{"formula": "ZrTi5", "sg": "C2/c", "xc": "r2SCAN", "DOS(EF) [per eV per atom]": 0.77}
{"formula": "Ba3Au2Zn", "sg": "Pnma", "xc": "r2SCAN", "DOS(EF) [per eV per atom]": 0.67}
{"formula": "Y2Au4GaAl3", "sg": "P-4m2", "xc": "r2SCAN", "DOS(EF) [per eV per atom]": 0.40}
{"formula": "Fe2CoPt2", "sg": "C2/m", "xc": "r2SCAN", "DOS(EF) [per eV per atom]": 0.55}